Computed values

With r2SCAN meta-GGA, we obtain for monoclinic Gd(SO₄)(OH) [#14] a distance to the next conduction band of its spin of 0.00 eV, a hole mass of 4.3 m_e, a hole density of states mass of 7.4 m_e, an effective density of valence states at 300 K of 5.1e+20 per cm³ and a distance to the next valence band of its spin of 0.00 eV.